DFT results

According to r2SCAN meta-GGA, Ni4IrPd3 in I4/mmm has a Fermi-level density of states of 0.92 per eV per atom.
According to r2SCAN+rVV10, orthorhombic K₂UOSe₃ in Immm, orthorhombic has an abs(C_Q) for O of 1.10 MHz and a highest nuclear quadrupole resonance frequency of oxygen of 0.292 MHz.
At the r2SCAN meta-GGA level, Ti3NiIr2In2Ga in Amm2 shows an electric field gradient (EFG) V_zz at nickel nuclei of 0.89 ×10²¹ V/m², a nickel electric field gradient (EFG) asymmetry parameter of 0.91, an abs(C_Q) for Ni of 3.49 MHz, a highest nuclear quadrupole resonance frequency of nickel of 1.97 MHz, an electric field gradient (EFG) V_zz at indium nuclei of 8.63 ×10²¹ V/m² and an indium electric field gradient (EFG) asymmetry parameter of 0.33.
At the r2SCAN+rVV10 level, triclinic C₂₄H₃₂O₅ in P1, triclinic shows an electron effective mass at 5° from the a axis of 3.3 mₑ and an effective electron mass at 5° to the b* axis of 12 mₑ.
At the r2SCAN+U level, monoclinic MgVSi₂O₆ in C2/c, monoclinic shows a largest atomic magnetic moment of 2.22 μB, a magnetization of 0.00 T and an energy by which FM order is favored over the best competing order of -70 meV per magnetic atom.
At the DFT (PBEsol) level, tetragonal Mn₄FePtPd₄ in P4mm, tetragonal (on the lattice of Mn4FePtNi4) shows a DOS within ~0.2 eV of E_F of 0.888 states/eV per atom, a spin polarisation of the electronic states near the Fermi level of -5.74 %, an elastic constant C11 of 294.0 GPa, an elastic constant C12 of 353.7 GPa, an elastic constant C13 of 326.8 GPa and an elastic constant C33 of 314.4 GPa.
At the r2SCAN meta-GGA level, Ca3MgAg in P21/m shows a σ_abs/V for a small spherical nanoparticle in water at λ = 400–700 nm of 63 μm²/μm³ and a σ_abs/V for a small spherical nanoparticle in water at λ = 700–1350 nm of 4.1 μm²/μm³.
At the HSE06 hybrid DFT level, triclinic GeB₂O₅ in P1, triclinic shows a theoretical minimum direct energy gap of 6.86 eV and a theoretical band gap in the presence of spin-orbit coupling of 6.79 eV.
At the r2SCAN+rVV10 level, trigonal IrSe₂F in P3m1, trigonal shows an electron band mass of 0.84 mₑ.
At the r2SCAN meta-GGA level, CeGdAs in I4/mmm shows an ε_2^inter(0.5 eV) of 46, an ε_2^inter(0.75 eV) of 33, an ε_2^inter(1 eV) of 32, an ε_2^inter(1.25 eV) of 24, an ε_2^inter(1.5 eV) of 17 and an ε_2^inter(2 eV) of 14.
At the r2SCAN meta-GGA level, monoclinic Cs₃KTc₂O₈ in C2/m, monoclinic shows an electric field gradient (EFG) V_zz at potassium nuclei of -1.65 ×10²¹ V/m², a potassium electric field gradient (EFG) asymmetry parameter of 0.07, an abs(C_Q) for K of 2.41 MHz, a highest nuclear quadrupole resonance frequency of potassium of 1.20 MHz, an electric field gradient (EFG) V_zz at technetium nuclei of 13.4 ×10²¹ V/m² and a technetium electric field gradient (EFG) asymmetry parameter of 0.10.
According to r2SCAN+rVV10 with HSE06 band edges, V_{Al} in tetragonal AgHg₂AlTe₄ in I4̄2m, tetragonal (in the growth that favours it most) has a midgap formation energy of 1.31 eV.
According to r2SCAN+rVV10, triclinic C₁₆H₁₂N₂O₂ in P1̄, triclinic (remark: without LO-TO splitting) has a maximum zone-center phonon frequency (no LO-TO splitting) of 3227 cm-1.
According to r2SCAN meta-GGA, A15 Nb₃Te (210) has an electron work function of 3.94 eV.
According to SG4, orthorhombic InAl₆P₂As₅ in Imm2, orthorhombic (remark: doubtful: it includes the strain energy of another functional's geometry) has an E_f of -0.35 eV/atom.
According to r2SCAN+rVV10 with HSE06 band edges, a film of cubic yttrium nitride (100) on tetragonal AlInP₂(001) [zincblende (100)] has a conduction band offset E_c(YN) − E_c(AlInP₂) of -1.76 eV.